Simulation summary

With HSE06+SOC, we obtain for electrons in Ba4MgSi2N6 in Fddd a S (900 K, doping 1e+18 cm⁻³) of -673 uV/K, a S (900 K, doping 1e+19 cm⁻³) of -474 uV/K, a S (900 K, doping 1e+20 cm⁻³) of -279 uV/K and a S (900 K, doping 1e+21 cm⁻³) of -104 uV/K.
Calculations on free holes in KTiPSe5 in #12 with HSE06+SOC yield a S (900 K, doping 1e+18 cm⁻³) of 753 uV/K, a S (900 K, doping 1e+19 cm⁻³) of 556 uV/K, a S (900 K, doping 1e+20 cm⁻³) of 358 uV/K and a S (900 K, doping 1e+21 cm⁻³) of 165 uV/K.
With r2SCAN+SOC, we obtain for free holes in PZO in #62 a S (900 K, doping 1e+18 cm⁻³) of 740 uV/K, a S (900 K, doping 1e+19 cm⁻³) of 542 uV/K, a S (900 K, doping 1e+20 cm⁻³) of 345 uV/K and a S (900 K, doping 1e+21 cm⁻³) of 158 uV/K.
Calculations on holes in TeSe3O in P1 with r2SCAN+SOC (remark: The undoped crystal's own electrons and holes change the coefficient by 10 μV/K or more up to 10¹⁸ per cm³ at 900 K, and the second set's often at heavier doping and lower temperature too. Those values hang on the gap, and on giving electrons and holes the same relaxation time. r2SCAN usually makes a gap too narrow. HSE06 gives these bands a gap of 1.97 eV) yield a S (900 K, doping 1e+18 cm⁻³) of 734 uV/K, a S (900 K, doping 1e+19 cm⁻³) of 549 uV/K, a S (900 K, doping 1e+20 cm⁻³) of 351 uV/K and a S (900 K, doping 1e+21 cm⁻³) of 156 uV/K.
Calculations on n-type conduction in Hf2TiO6 in #136 with HSE06+SOC yield a S (900 K, doping 1e+18 cm⁻³) of -866 uV/K, a S (900 K, doping 1e+19 cm⁻³) of -667 uV/K, a S (900 K, doping 1e+20 cm⁻³) of -469 uV/K and a S (900 K, doping 1e+21 cm⁻³) of -270 uV/K.
Calculations on electrons in ZrRhP in Pnma with HSE06+SOC yield a S (900 K, doping 1e+18 cm⁻³) of -16 uV/K, a S (900 K, doping 1e+19 cm⁻³) of -18 uV/K, a S (900 K, doping 1e+20 cm⁻³) of -33 uV/K and a S (900 K, doping 1e+21 cm⁻³) of -51 uV/K.
With r2SCAN+SOC, we obtain for n-type conduction in Sn2IF3 in #63 a S (900 K, doping 1e+18 cm⁻³) of -728 uV/K, a S (900 K, doping 1e+19 cm⁻³) of -530 uV/K, a S (900 K, doping 1e+20 cm⁻³) of -334 uV/K and a S (900 K, doping 1e+21 cm⁻³) of -150 uV/K.
With r2SCAN+SOC, we obtain for holes in Ba2Pt3O8 in C2/m (remark: The undoped crystal's own electrons and holes change the coefficient by 10 μV/K or more up to 10¹⁸ per cm³ at 900 K, and the second set's often at heavier doping and lower temperature too. Those values hang on the gap, and on giving electrons and holes the same relaxation time. r2SCAN usually makes a gap too narrow. HSE06 gives these bands a gap of 2.56 eV) a S (900 K, doping 1e+18 cm⁻³) of 618 uV/K, a S (900 K, doping 1e+19 cm⁻³) of 538 uV/K, a S (900 K, doping 1e+20 cm⁻³) of 341 uV/K and a S (900 K, doping 1e+21 cm⁻³) of 144 uV/K.